First-principles data

1. Rb<sub>2</sub>CaPbCl<sub>6</sub> (P2<sub>1</sub>/c): r2SCAN+rVV10 mean Bader basin volume (Rb) 28.4 Å³, mean Bader basin volume (Ca) 13.0 Å³, mean Bader basin volume (Pb) 23.6 Å³, mean Bader basin volume (Cl) 35.6 Å³
2. Ba4PdPt3 (Pmm2): DFT (r2SCAN) plasma frequency 0.93 eV, rms Fermi velocity 3.73 ×10⁵ m/s, resistivity times mean free path 230 ×10⁻¹⁶ Ω m², lowest plasma frequency 0.73 eV, highest plasma frequency 1.19 eV, resistivity times mean free path along best axis 151 ×10⁻¹⁶ Ω m²